Calculated properties

DFT-PBEsol predicts that NiCuGa (P3m1) (on the lattice of NiCuAl) has a phonon-limited in-plane resistivity ρab at 300 K of 9.466 uOhm cm, a phonon-limited resistivity along the c axis at 300 K of 7.518 uOhm cm, an e-ph coupling constant of 0.252 and a conduction-electron mean free path at 300 K of 10.54 nm.